Sn2NiCu (P-3m1)
functional: PBE
cell volume (Z = 1): 73.18 Å³

Bi3Mg4Rb (P4/mmm)
functional: r2SCAN+D4
cell volume (Z = 1): 259.0 Å³
volume per atom: 32.38 Å³

PdRh2Zr (P4/mmm)
functional: r2SCAN-L
cell volume (Z = 1): 62.86 Å³

Mo3TiN4 (P-3m1)
functional: HSE06
cell volume: 77.44 Å³
number of atoms in the cell: 8

Mg3NH3 (Pm-3m)
functional: PET-MAD-S 1.6 (machine-learned potential)
cell volume: 72.73 Å³
number of atoms in the cell: 7

Pb3CdS3Se (R3m)
functional: SOGGA
cell volume (hexagonal axes, Z = 3): 754.4 Å³

GaNb2 (I4/mmm)
functional: SevenNet-0 (machine-learned potential)
cell volume: 105.0 Å³
number of formula units Z: 2

ScB4N5 (I-4m2)
functional: LDA
cell volume: 140.0 Å³
number of atoms in the cell: 20

Au3Mg2Y (P-3m1)
functional: r2SCAN
cell volume: 236.2 Å³
number of formula units Z: 2
volume per atom: 19.68 Å³

AuK2Cs3Sb2 (R-3m)
functional: HSE06
cell volume (hexagonal axes, Z = 3): 1008 Å³

matlockite-type BiOI
functional: r2SCAN+rVV10
cell volume: 147.1 Å³
number of atoms in the cell: 6
volume per atom: 24.52 Å³

La2Ag3 (Fdd2)
functional: r2SCAN
cell volume (40 atoms): 1026 Å³
volume per atom: 25.66 Å³

Pd3B (P6322)
functional: OFR2
cell volume (8 atoms): 104.9 Å³

ZrGa2O3 (P21/m)
functional: r2SCAN
cell volume: 173.6 Å³
number of atoms in the cell: 12

InAsO4 (Cmcm)
functional: MS-PBEl
cell volume (Z = 4): 329.0 Å³
volume per atom: 13.71 Å³

Sn2MgCaO6 (P4/mmm)
functional: r2SCAN
cell volume (Z = 1): 128.0 Å³

RuFeSr2O6 (Fm-3m)
functional: PBEsol+U
cell volume (40 atoms): 479.1 Å³

bcc Co
functional: MACE-MPA-0 (machine-learned potential)
cell volume: 22.19 Å³
number of atoms in the cell: 2
volume per atom: 11.10 Å³

B20 CoSi
functional: PBE
cell volume: 87.04 Å³
number of atoms in the cell: 8
volume per atom: 10.88 Å³

Ti5Mn3Sr7BaO24 (Cm)
functional: r2SCAN+U
cell volume: 935.2 Å³
number of formula units Z: 2

chalcopyrite CdSiAs2 (I-42d)
functional: optB88-vdW
cell volume (16 atoms): 392.6 Å³

In2CuGeO6 (P1)
functional: r2SCAN
cell volume: 111.1 Å³
number of atoms in the cell: 10

GaCr3 (Pm-3n)
functional: PBEsol
cell volume (Z = 2): 93.21 Å³

Ti2Pd2SnGe (Pm)
functional: r2SCAN
cell volume (24 atoms): 442.3 Å³